DFT results

## MgNiAl2 [Pnma]
r2SCAN meta-GGA results
conventional cell volume: 494.7 Å³
number of formula units Z: 8
volume per atom: 15.46 Å³

## iron(II) dithionate (FeS$_2$O$_6$) [P$\bar{1}$]
r2SCAN+U results
conventional cell volume: 259.6 Å³
number of formula units Z: 2

## Zn$_2$AlNO$_2$ [Cmc2$_1$]
DFT (PBEsol) results
conventional cell volume: 270.2 Å³
number of formula units Z: 4
volume per atom: 11.26 Å³

## Zr$_2$NiAuIn [Cmmm]
DFT (PBEsol) results
conventional cell volume (Z = 4): 366.7 Å³